With r2SCAN meta-GGA, we obtain for hexagonal LaPdAu4 (P-6m2) a superconducting gap parameter Δ of 0.15 meV, a spread in the pairing gap Δ of 51 %, a λ_L of 54 nm, a superconducting coherence length of 520 nm, a γ (with electron-phonon mass enhancement) of 10 mJ/(K² mol of formula units) and a density of states at the Fermi level for both spins of 0.44 per eV per atom.
Calculations on double perovskite Sr2YBiO6 (T = 300 K) with r2SCAN meta-GGA yield a lattice thermal conductivity (k_L) of 3.5 W/mK, a lattice thermal conductivity without isotope scattering of 3.5 W/mK, a κ_lat (grain size 100 nm) of 2.5 W/mK, a lattice thermal diffusivity α_L of 1.5 mm²/s, an isochoric heat capacity per unit volume of 2.33 MJ/(m³ K) and a heat-capacity-weighted phonon–phonon linewidth in per cent of frequency of 2.9.